Formula	Symmetry	Theory	Remark	ΔEf [eV/atom]
Ra2NiBr6	P21/c	r2SCAN+U+rVV10	-	-1.88
triclinic TiSi2O6	P-1	r²SCAN	-	-3.10
tetragonal LaFeSiH	P4/nmm	r²SCAN	-	-0.60
Ag3Cr(NH3)6(CN)6·2H2O	P-1	r2SCAN+rVV10	-	-0.26
KLi2SeCl	I4mm	LAK	-	-1.68
monoclinic BaOCl	C2/m	r2SCAN+rVV10	doubtful: it includes the strain energy of another functional's geometry	-2.54
orthorhombic Zr4IrCu	Cmmm	rev-vdW-DF2	-	-0.42
monoclinic CsCoMnCl6	C2	r2SCAN+U+rVV10	-	-1.42